Simulation summary

1. tetragonal Li2MgAl5 [I4/mmm, no. 139], (1 0 1) face: r2SCAN adsorption energy of F by r2SCAN -2.211 eV
2. HfTi2Al5 [I4/mmm], (114) surface: r2SCAN adsorption energy of F by r2SCAN -2.497 eV